Computed values

Q: What does SCAN give for CaTiIrGa (F-43m)?
A: The volume per atom is 16.3 Å3/atom.